Simulation summary

- MnPt (space group P4/mmm): DFT-PBE (remark: doubtful: the run may have ended in a false, metastable or unconverged electronic or spin state) cell volume 29.79 Å³, number of formula units Z 1, volume per atom 14.89 Å³
- Mg<sub>3</sub>O<sub>2</sub>S (space group Pmm2, No. 25): r2SCAN+rVV10 cell volume (78 atoms) 1098 Å³
- Ba<sub>4</sub>SrAs<sub>4</sub> (space group Cmce, No. 64): DFT (r2SCAN) cell volume (36 atoms) 1229 Å³
- Cu<sub>3</sub>VO<sub>6</sub> (space group Cmc2<sub>1</sub>, No. 36): r2SCAN+U cell volume 501.6 Å³, number of atoms in the cell 40
- Hf<sub>2</sub>Zr<sub>8</sub>ZnSb<sub>5</sub> (space group I422, No. 97): DFT (r2SCAN) cell volume (32 atoms) 690.9 Å³
- YB (space group Cmcm, No. 63): DFT (r2SCAN) cell volume 147.8 Å³, number of formula units Z 4
- platinum monogermanide (space group Pm-3m, No. 221): DFT (LDA) cell volume (2 atoms) 30.30 Å³
- Sc<sub>3</sub>ZrAs<sub>2</sub> (space group P-4m2, No. 115): MS0 cell volume (6 atoms) 121.3 Å³
- KIn<sub>2</sub>P<sub>2</sub> (space group P2/m, No. 10): DFT (r2SCAN) cell volume (10 atoms) 284.8 Å³
- PbMgSSe (space group C2/m): DFT (LDA) cell volume (Z = 4) 357.1 Å³
- SrMgBiH (space group P4/nmm, No. 129): DFT (r2SCAN) cell volume 193.5 Å³, number of formula units Z 2
- γ′-tetrairon mononitride (space group Pm-3m, No. 221): revPBE cell volume (Z = 1) 55.60 Å³
- TlNaCdO<sub>2</sub> (space group C2/m, No. 12): DFT (r2SCAN) cell volume 359.3 Å³, number of formula units Z 4, volume per atom 17.97 Å³
- Sr<sub>2</sub>Ba<sub>2</sub>IrRhO<sub>8</sub> (space group Amm2, No. 38): SevenNet-0 (machine-learned potential) cell volume (Z = 2) 422.8 Å³
- skippenite (Bi2Se2Te) (space group R-3m): GFN1-xTB (tight binding) cell volume (hexagonal axes, Z = 3) 410.1 Å³
- Cu<sub>3</sub>Zn<sub>2</sub>S<sub>5</sub> (space group I4/mmm, No. 139): SevenNet-l3i5 (machine-learned potential) cell volume 311.1 Å³, number of formula units Z 2
- Pd<sub>6</sub>ThO<sub>8</sub> (space group Fm-3m, No. 225): DFT (r2SCAN) cell volume 915.6 Å³, number of formula units Z 4
- trilithium nitride (space group P6/mmm, No. 191): DFT-PBE cell volume 44.20 Å³, number of formula units Z 1
- 2H-niobium(IV) selenide (space group P6<sub>3</sub>/mmc, No. 194): vdW-DF3-opt1 cell volume (Z = 2) 130.5 Å³, volume per atom 21.75 Å³
- TiMoNi6 (space group P-6m2): DFT-PBEsol cell volume 90.96 Å³, number of formula units Z 1
- Na<sub>2</sub>ZnSiS<sub>4</sub> (space group I-4, No. 82): hybrid DFT (HSE06) cell volume 359.2 Å³, number of atoms in the cell 16
- Ba<sub>3</sub>CaO<sub>4</sub> (space group Pm-3m, No. 221): DFT-PBEsol cell volume 153.9 Å³, number of formula units Z 1
- Ni<sub>3</sub>PtTiSi<sub>3</sub> (space group Cmm2, No. 35): DFT-PBEsol cell volume (Z = 2) 198.8 Å³, volume per atom 12.43 Å³
- C<sub>8</sub>H<sub>26</sub>Al<sub>2</sub>N<sub>4</sub> (space group P-1, No. 2): HSE06+D3 cell volume (40 atoms) 331.9 Å³
- SrMg<sub>2</sub>O<sub>3</sub> (space group Immm, No. 71): DFT (r2SCAN) cell volume (12 atoms) 146.5 Å³, volume per atom 12.21 Å³
- Cu<sub>3</sub>InS<sub>6</sub> (space group Cmmm, No. 65): MACE-MPA-0 (machine-learned potential) (remark: doubtful: it relaxed to a cell whose proportions differ from the given one's by over 8%) cell volume (20 atoms) 373.6 Å³
- GaBNSb (space group P-6m2, No. 187): r2SCAN+D4 cell volume (4 atoms) 76.14 Å³, volume per atom 19.04 Å³
- Y<sub>3</sub>Co<sub>2</sub>Zn (space group P4/mmm, No. 123): DFT-PBEsol cell volume 114.8 Å³, number of formula units Z 1, volume per atom 19.14 Å³
- VNi<sub>5</sub> (space group P4/mmm, No. 123): DFT (r2SCAN) cell volume 65.20 Å³, number of atoms in the cell 6, volume per atom 10.87 Å³
- BaSnN2 (space group P63/mmc): DFT (r2SCAN) cell volume 125.2 Å³, number of atoms in the cell 8, volume per atom 15.65 Å³
- CoIr2Al3 (space group P-3m1): DFT-PBEsol cell volume (Z = 1) 76.72 Å³, volume per atom 12.79 Å³
- ScAsO<sub>3</sub> (space group R3m, No. 160): DFT (r2SCAN) cell volume (hexagonal axes, Z = 3) 218.7 Å³, volume per atom 14.58 Å³